Simulation summary

Task: estimate the r²SCAN result for PdPt₈Cu₂ (C2/m, monoclinic).
Answer: plasma energy 3.54 eV, root-mean-square Fermi velocity 2.50 ×10⁵ m/s, ρ0 × λ 11.7 ×10⁻¹⁶ Ω m², ħω_p,min 3.38 eV, maximum plasma frequency 3.63 eV and ρλ along the most favorable axis 10.4 ×10⁻¹⁶ Ω m²